DFT results

Crystal, Space group, Case, Functional, Remark, Result
BaMg5Al2, "Immm, orthorhombic", -, r2SCAN, -, compression modulus 37 GPa
GaAsO4·H2O, P-1, -, r2SCAN, -, calculated E_gap 3.51 eV
Rb3MnH6, Fm-3m, -, r2SCAN, -, magnetic polarization J 0.14 T
Al3BN4, "P-43m, cubic", -, PBEsol, -, softest optical mode frequency at q = 0 (negative if unstable) 331.4 cm-1; one-third of the trace of the high-frequency dielectric tensor 4.893; directionally averaged long-wavelength refractive index 2.212; birefringence Δn (n_e − n_o) 0.000
HfNb2C3, "P-3m1, trigonal", "(10-11) facet, terminated by C over Nb, C and Nb", r2SCAN, -, work function Φ 4.82 eV
YZnSi, "P-6m2, hexagonal", -, r2SCAN, -, ε_1 at 633 nm 2.2; imaginary part of the dielectric constant at a wavelength of 633 nm 14
Ba2ZnSnSe5, "Cmc21, orthorhombic", -, r2SCAN+SOC, -, energy separation of the spin-split valence bands 7 meV; valence-band spin-splitting coefficient α 0.14 eV Å; spin splitting of the conduction band 0.00 meV; coefficient α of the linear-in-k spin splitting in the conduction band 0.13 eV Å
ZrSn2O4, "P21/c, monoclinic", -, HSE06, -, calculated E_gap 2.77 eV
Bi8SnGe5O24, I-4, -, r2SCANh, -, calculated E_g (direct) 4.51 eV; calculated energy gap including spin-orbit interaction 4.23 eV; crystallographic density D_x 7.07 g/cm^3; E_hull (compound itself excluded from the hull) 30 meV per atom
SrCaAu4Sn2, "R-3m, rhombohedral", -, r2SCAN, -, electronic density of states N(E_F) with SO coupling 0.37 per eV per atom
MgAg5, "F-43m, cubic", -, r2SCAN-L, -, volume per atom 19.2 Å3/atom
Bi3Se4, R-3m, -, r2SCAN+rVV10, -, electronic DOS at the Fermi energy 0.37 per eV per atom
a-Ti19.5Bi16.6O63.9, -, -, r2SCAN+rVV10, a learned potential made the glass, harmonic heat capacity at 100 K 0.163 kJ/(kg K); harmonic heat capacity at 150 K 0.235 kJ/(kg K); harmonic heat capacity at 200 K 0.290 kJ/(kg K); harmonic heat capacity at 250 K 0.330 kJ/(kg K); harmonic heat capacity at 300 K 0.359 kJ/(kg K); harmonic heat capacity at 400 K 0.395 kJ/(kg K)
Ti3Ta2B6, "Cmmm, orthorhombic", -, r2SCAN, -, Ti 3d PDOS at E_F (states/eV/Ti atom) 0.55; Ta 5d PDOS at E_F (states/eV/Ta atom) 0.49; B 2p PDOS at E_F (states/eV/B atom) 0.061
BaMg5As4, "P-3m1, trigonal", "magnesium self-interstitial, growth conditions giving the lowest defect formation energy", r2SCAN with HSE06 band edges, further charges may be stable, formation energy for E_F in the middle of the band gap 0.53 eV
Eu(OH)2Cl, "P21/m, monoclinic", -, r2SCAN, -, electron occupation of the 1s subshell per hydrogen atom 0.3; occupied H 1s band center relative to the valence band maximum -5.40 eV; electron occupation of the 3p subshell per chlorine atom 5.5; occupied Cl 3p band center relative to the valence band maximum -1.46 eV